First-principles data

| Compound | Symmetry | Functional | Remark | Result |
|---|---|---|---|---|
| InPtDy | P-62m | r²SCAN | 4f levels left out | E_hull 0.0 meV/atom; N(EF) 0.80 per eV per atom; bare electronic specific heat coefficient γ 5.67 mJ/(mol K²); calculated density 12.17 g/cm^3; formation energy per atom including spin-orbit coupling -1.133 eV per atom |
| Pd3AuSb6Te2 | R-3 | r²SCAN | - | E_hull 46 meV/atom; cohesion energy 3.21 eV per atom; N(EF) 0.46 per eV per atom; bare electronic specific heat coefficient γ 13.1 mJ/(mol K²); calculated density 8.65 g/cm^3; formation energy per atom including spin-orbit coupling -0.254 eV per atom |
| InNb4Hf | Cmmm | r²SCAN | - | E_hull 91 meV/atom; cohesion energy 5.75 eV per atom; N(EF) 0.70 per eV per atom; bare electronic specific heat coefficient γ 9.90 mJ/(mol K²); calculated density 9.43 g/cm^3; formation energy per atom including spin-orbit coupling -0.004 eV per atom |
| Cu6GaAl | Pmm2 | r²SCAN | - | E_hull 3 meV/atom; cohesion energy 3.87 eV per atom; N(EF) 0.31 per eV per atom; bare electronic specific heat coefficient γ 5.84 mJ/(mol K²); calculated density 8.21 g/cm^3 |
| La8Pd5Au | I-4 | r²SCAN | - | E_hull 34 meV/atom; cohesion energy 4.66 eV per atom; N(EF) 1.03 per eV per atom; bare electronic specific heat coefficient γ 33.9 mJ/(mol K²); calculated density 7.78 g/cm^3; formation energy per atom including spin-orbit coupling -0.713 eV per atom |
| AlAu8Mg2 | Immm | r²SCAN | - | E_hull 22 meV/atom; cohesion energy 3.49 eV per atom; N(EF) 0.27 per eV per atom; bare electronic specific heat coefficient γ 7.2 mJ/(mol K²); calculated density 14.19 g/cm^3; formation energy per atom including spin-orbit coupling -0.370 eV per atom |
| AgPd2Sb | Fm-3m | r²SCAN | - | E_hull 43 meV/atom; cohesion energy 3.70 eV per atom; N(EF) 0.48 per eV per atom; bare electronic specific heat coefficient γ 4.52 mJ/(mol K²); calculated density 10.72 g/cm^3; formation energy per atom including spin-orbit coupling -0.283 eV per atom |
| ZnCuCoLa2 | P21/m | r²SCAN | - | E_hull 92 meV/atom; cohesion energy 3.70 eV per atom; N(EF) 0.69 per eV per atom; bare electronic specific heat coefficient γ 8.05 mJ/(mol K²); calculated density 7.14 g/cm^3 |